First-principles data

Calculations on a substitutional Ga impurity (Ge or Si site) at the SiO2/Si0.75Ge0.25(001) interface (1.66×10¹⁴ atoms/cm²) with DFT-r2SCAN (remark: a nearly equal site gives another shift; includes band bending; an idealized interface; this method failed its lab check) yield an electron potential energy step due to the dopant, SiO2 side minus Si0.75Ge0.25 side of 0.30 eV.